When MgCdS2 (P3m1) is calculated with PBEsol, the volume of the unit cell is 95.86 Å³, the number of atoms in the cell is 4 and the volume per atom is 23.97 Å³.
We ran vdW-DF3-opt1 on hexagonal Mo2NbTe6 (P-6m2) and found that its cell volume is 239.0 Å³, its number of atoms in the cell is 9 and its volume per atom is 26.56 Å³.
We ran r2SCAN+rVV10 on trigonal UHgBaBr6 (P-31c) and found that its volume of the unit cell (18 atoms) is 747.0 Å³.
When rhombohedral CsSbTe2 (R3m) is calculated with PBEsol, the cell volume (hexagonal axes, Z = 3) is 458.7 Å³ and the volume per atom is 38.22 Å³.
When rhombohedral Ni4SiGe3 (R3) is calculated with PET-OMat-S (machine-learned potential), the cell volume V (hexagonal axes) is 306.1 Å³ and the number of formula units Z is 3.
When tetragonal Ru5TaHf4 (P4/mmm) is calculated with r²SCAN, the volume of the conventional unit cell (Z = 1) is 166.0 Å³.
When CrB-type YSi (Cmcm) is calculated with SevenNet-0 (machine-learned potential), the unit cell volume is 174.2 Å³ and the number of atoms in the cell is 8.
We ran MACE-MPA-0+D3(BJ) (machine-learned potential) on triclinic Ba4SeS7 (P1) and found that its cell volume V is 358.2 Å³ and its number of atoms in the cell is 12.
We ran r²SCAN on cubic Laves phase Al2Lu (Fd-3m) and found that its unit cell volume (Z = 8) is 457.3 Å³.
We ran BEEF-vdW on tetragonal LiNaRb2Br4 (P4mm) and found that its volume of the conventional unit cell (8 atoms) is 285.3 Å³.
When tetragonal CuCdPt2 (P4mm) is calculated with PET-OMAD-S (machine-learned potential), the volume of the unit cell (Z = 1) is 59.86 Å³.
When monoclinic Cu3Pt2Ir2 (C2/m) is calculated with PBEsol, the conventional cell volume is 187.2 Å³, the number of formula units Z is 2 and the volume per atom is 13.37 Å³.
We ran rigid-ion Morse (force field) on cubic Ti2Al2O7 (Fd-3m) and found that its unit cell volume (88 atoms) is 880.7 Å³.
When In2GaAlN4 (P3m1) is calculated with PBE, the volume of the conventional unit cell is 108.7 Å³ and the number of formula units Z is 1.
When orthorhombic AgPdO2 (Pmna) is calculated with r²SCAN, the volume of the unit cell (Z = 2) is 107.8 Å³.
When YNi3Au2 (P6/mmm) is calculated with HISS, the cell volume (6 atoms) is 95.57 Å³ and the volume per atom is 15.93 Å³.